DFT results

SiGeN<sub>2</sub>F<sub>2</sub> (#65) by PBE+D3(BJ) -> conventional cell volume 122.8 Å³, number of atoms in the cell 12
HfNb<sub>3</sub>Si<sub>4</sub> (#6) by PET-OMAD-S (machine-learned potential) -> unit cell volume 124.1 Å³, number of formula units Z 1
sulvanite-type Cu<sub>3</sub>TaSe<sub>4</sub> by r2SCAN+rVV10 -> cell volume 177.0 Å³, number of atoms in the cell 8
ZrTi<sub>2</sub>RuN<sub>4</sub> (#160) by PET-OMAD-S (machine-learned potential) -> unit cell volume (hexagonal axes, Z = 3) 238.1 Å³